Simulation summary

At the r2SCAN level, Pt5TlP [P4/mmm] shows a Fermi-level DOS projected onto Pt 5d orbitals (per eV per Pt atom) of 0.18, a Fermi-level DOS projected onto Tl 6s orbitals (per eV per Tl atom) of 0.064, a Fermi-level DOS projected onto Tl 6p orbitals (per eV per Tl atom) of 0.12 and a Fermi-level DOS projected onto P 3p orbitals (per eV per P atom) of 0.082.